First-principles data

Crystal	Space group	Functional	Result
KCoFe(PO4)2	P21/c	r2SCAN+U	convex hull distance ΔE_hull 0.0 meV/atom; calculated density 3.39 g/cm^3
ScGe2	#141	r²SCAN	ρ_a(300 K) 18 μΩ cm; ρ (I ∥ c) at 300 K 68 μΩ cm